First-principles data

- Gd2MgThO6 (Cmc21): r²SCAN conventional cell volume (Z = 4) 571.2 Å³
- BTl3Al3Sb7 (#160): r²SCAN unit cell volume (hexagonal axes, Z = 3) 1304 Å³
- CsBrF2 (Pnnm): r²SCAN+D3(BJ)-ATM unit cell volume 217.2 Å³, number of atoms in the cell 8
- body-centered cubic Ba: optB86b-vdW cell volume (2 atoms) 116.7 Å³, volume per atom 58.36 Å³
- Sr3Pd2Al (P21/c): r²SCAN unit cell volume 690.0 Å³, number of formula units Z 4
- LaScHfPt2 (F222): vdW-DF-cx cell volume 447.0 Å³, number of atoms in the cell 20, volume per atom 22.35 Å³
- SrCaAlGa (F-43m): DFT-LDA conventional cell volume 407.6 Å³, number of formula units Z 4, volume per atom 25.48 Å³
- VAl8 (I4/mmm): HSE (remark: doubtful) conventional cell volume 286.8 Å³, number of formula units Z 2, volume per atom 15.93 Å³
- rock-salt ZnO (Fm-3m): revPBE+D3(BJ) cell volume (Z = 4) 78.84 Å³
- Zn3S2Se (P3m1): GGA-PBEsol unit-cell volume 121.6 Å³, number of formula units Z 1, volume per atom 20.26 Å³
- AgNa3F7 (#8): r²SCAN cell volume 301.0 Å³, number of formula units Z 2
- Al2AsSb (#31): GGA-PBEsol (remark: doubtful) cell volume 207.6 Å³, number of formula units Z 2, volume per atom 25.95 Å³
- RuLaSr2O6 (#123): r²SCAN unit cell volume 156.6 Å³, number of formula units Z 1
- Ba5Sb2O2 (#123): r²SCAN cell volume V (9 atoms) 303.7 Å³, volume per atom 33.74 Å³
- sulvanite-type TaCu3Se4 (#215): r²SCAN unit cell volume 182.1 Å³, number of atoms in the cell 8
- Ni2CuTe6 (C2/m): r²SCAN+D3(BJ) unit cell volume (Z = 2) 406.3 Å³, volume per atom 22.57 Å³
- Tl5Ag (#123): PET-OMAD-S (machine-learned potential) cell volume 157.0 Å³, number of formula units Z 1
- Pd7LaAs2 (#139): MACE-MPA-0 (machine-learned potential) unit-cell volume (20 atoms) 359.7 Å³
- Ag2Pt (#10): EAM (force field) cell volume V (12 atoms) 189.2 Å³
- WCaO4 (#63): r²SCAN unit cell volume (24 atoms) 399.1 Å³, volume per atom 16.63 Å³
- L12 AgPt3 (Pm-3m): DFT-LDA volume of the unit cell 59.67 Å³, number of formula units Z 1, volume per atom 14.92 Å³
- delafossite AlCuO2 (#166): PBE+D3 conventional cell volume (hexagonal axes) 120.9 Å³, number of atoms in the cell 12
- B3As2Sb (#119): GGA-PBEsol unit cell volume (Z = 2) 180.1 Å³, volume per atom 15.01 Å³
- Co6Ru (#148): SevenNet-l3i5 (machine-learned potential) unit cell volume (hexagonal axes, Z = 3) 234.9 Å³